monoclinic GeSi2S6 [C2/c]
functional: r²SCAN+rVV10
total magnetic moment per formula unit: 0.00 μB